Crystal	Space group	Case	Functional	Remark	Result
RbCu3S2	C2/m	-	r2SCAN	-	electron mass (normal to the ab plane) 0.28 m_e; electron mass (along b) 0.32 m_e; electron mass (along a) 0.33 m_e
KSrAsO4·8H2O	I41md	n-type conduction	r2SCAN+SOC	-	highest power factor over relaxation time (300 K) 3.0 ×10¹⁰ W/(m K² s); highest power factor over relaxation time (600 K) 8.6 ×10¹⁰ W/(m K² s); highest power factor over relaxation time (900 K) 15 ×10¹⁰ W/(m K² s)
BaSi6ON8	Imm2	barium vacancy defect, in the growth that favours it most	r2SCAN with HSE06 band edges	-	formation energy with Fermi level in mid gap 2.34 eV
Pr(NH2SO3)3·2H2O	P-1	-	HSE06	4f levels left out	computed layer band gap 6.84 eV
PtCu3Ag2	P-3m1	on the lattice of NiCu3Ag2	r2SCAN	-	mean distance to the nearest neighbour 2.628 Å; mean distance from the Pt site to its 12 nearest neighbours 2.649 Å
Ir3Zn5	I4/mmm	-	r2SCAN	-	mean Bader charge (Ir) -0.81 e; mean Bader charge (Zn) 0.48 e
YZnSbO	P4/nmm	-	r2SCAN+SOC	-	valence spin splitting 0.00 meV; valence spin splitting coefficient α 0.00 eV Å; conduction spin splitting 0.00 meV; conduction spin splitting coefficient α 0.00 eV Å
MgAgAu2	Fm-3m	-	r2SCAN	-	permittivity at 633 nm (ε1) -20; permittivity at 633 nm (ε2) 9.6
SrCaTe2	R3m	-	r2SCAN	without LO-TO splitting	highest zone-center phonon 207 cm-1
tetragonal InGaP2(112) [zincblende (110)]/tetragonal CdSnP2(110) heterojunction, lattice match 3	-	-	r2SCAN+rVV10 with dielectric-dependent hybrid r2SCAN band edges	not checked against measurements	valence offset (film less substrate) -0.07 eV; conduction offset (film less substrate) 0.54 eV
CaAu2F12	C2	-	r2SCAN+rVV10 shifted to the HSE06 gap	-	onset of direct absorption at 1 per μm 4.25 eV; computed onset above band gap 0.11 eV; onset of direct absorption at 10 per μm 4.60 eV; direct absorption at 589 nm 0.00 per μm; efficiency of an ideal solar cell 0.5 μm thick by direct absorption 0.0 %
Hf2PdPtSn2	Pm	-	r2SCAN	-	nearest neighbours (Pd–Sn) 2.72 Å; nearest neighbours (Hf–Pt) 2.73 Å; nearest neighbours (Hf–Pd) 2.74 Å; nearest neighbours (Pt–Sn) 2.74 Å